the study of a defect in DD-RSH-CAM (with r2SCAN's lattice and size correction) predicts that interstitial H in 6H-SiC (P63mc) has a defect acceptor ionization energy E<sub>A</sub> − E<sub>V</sub> from DD-RSH-CAM of 1.98 eV, a DD-RSH-CAM energy separation between the deepest defect level and the nearer of the VBM and CBM of 1.17 eV, a DD-RSH-CAM donor level of H<sub>i</sub> below the conduction band minimum of 1.17 eV and a H⁺ interstitial formation energy for E<sub>F</sub> at the top of the valence band (DD-RSH-CAM, chemical potential set by H<sub>2</sub> gas) of 1.11 eV.